Calculated properties

With Boltzmann equation in r2SCAN+rVV10, we obtain for Al4(P2S6)3 (C2) a relative coherence contribution to the lattice thermal conductivity at room temperature (BTE, r2SCAN) of 4.35 %, a κ_L,max/κ_L,min at room temperature (r2SCAN, BTE) of 3.94, a lattice thermal conductivity along the least conductive direction at room temperature (dispersion-corrected r2SCAN) of 2.01 W/mK, a mode-averaged phonon linewidth normalized by frequency at room temperature in r2SCAN with van der Waals corrections of 1.4 % and an orientation-averaged phonon thermal conductivity at room temperature from r²SCAN Boltzmann transport calculations of 5.95 W/mK.
Calculations on KGaAl2SnP4 (R3m) with Boltzmann equation in r2SCAN+rVV10 yield a relative coherence contribution to the lattice thermal conductivity at room temperature (BTE, r2SCAN) of 0.73 %, a r2SCAN+rVV10 anisotropy ratio (max/min) of the lattice thermal conductivity at room temperature of 6.3, a lattice thermal conductivity along the least conductive direction at room temperature (dispersion-corrected r2SCAN) of 2.18 W/mK, a mode-averaged phonon linewidth normalized by frequency at room temperature in r2SCAN with van der Waals corrections of 0.6 % and an orientation-averaged phonon thermal conductivity at room temperature from r²SCAN Boltzmann transport calculations of 9.89 W/mK.
Calculations on ZnCdSe2 (P-4m2) with Boltzmann equation in r2SCAN+rVV10 yield a relative coherence contribution to the lattice thermal conductivity at room temperature (BTE, r2SCAN) of 1.16 %, a κ_L,max/κ_L,min at room temperature (r2SCAN, BTE) of 1.14, a smallest eigenvalue of the κ_L tensor at room temperature (r2SCAN-BTE) of 6.11 W/mK, a r2SCAN BTE mode-averaged phonon linewidth normalized by frequency at room temperature of 1.93 % and a r²SCAN+rVV10 κ_l,avg at room temperature of 6.7 W/mK.
With Boltzmann equation in r2SCAN, we obtain for LuSe2 (C2/m) a relative coherence contribution to the lattice thermal conductivity at room temperature (BTE, r2SCAN) of 1.75 %, a lattice thermal conductivity anisotropy κ_max/κ_min at room temperature (r2SCAN) of 3.34, a lattice thermal conductivity along the least conductive direction at room temperature (r2SCAN) of 1.67 W/mK, a r2SCAN average phonon linewidth-to-frequency ratio at room temperature of 1.4 % and an orientation-averaged phonon thermal conductivity at room temperature from r²SCAN Boltzmann transport calculations of 4.14 W/mK.
With Boltzmann equation in r2SCAN, we obtain for Cs6K4Pd3Pt2C10 (C2/m) a relative coherence contribution to the lattice thermal conductivity at room temperature (BTE, r2SCAN) of 11.34 %, a r2SCAN BTE mode-averaged phonon linewidth normalized by frequency at room temperature of 4.83 % and a κ_l,avg at room temperature (r²SCAN) of 3.17 W/mK.
Calculations on Zr7Sr2O16 (R-3) with Boltzmann equation in r2SCAN yield a relative coherence contribution to the lattice thermal conductivity at room temperature (BTE, r2SCAN) of 11.93 %, a κ_L,max/κ_L,min at room temperature (r2SCAN, BTE) of 1.18, a smallest eigenvalue of the κ_L tensor at room temperature (r2SCAN-BTE) of 5.67 W/mK, a r2SCAN BTE mode-averaged phonon linewidth normalized by frequency at room temperature of 2.32 %, an orientation-averaged phonon thermal conductivity at room temperature from r²SCAN Boltzmann transport calculations of 6.02 W/mK and a r²SCAN κ_l,avg at room temperature and grain size d = 20 nm of 2.67 W/mK.